Computed values

Task: estimate the r2SCAN result for Heusler Co2MnGa (space group Fm-3m).
Answer: mean Bader charge (Co) -0.37 e, mean Bader charge (Mn) 0.53 e and mean Bader charge (Ga) 0.21 e

Q: What does PBEsol give for K2ZnH4 (space group I4/mmm)?
A: The formation energy is -0.2 eV/atom.

Task: estimate the r2SCAN+rVV10 result for ScInSn (space group Cmcm).
Answer: theoretical band gap 0.0 eV

Q: What does PBEsol give for TiZrGe (space group Ima2)?
A: The volume is 18 Å³/atom.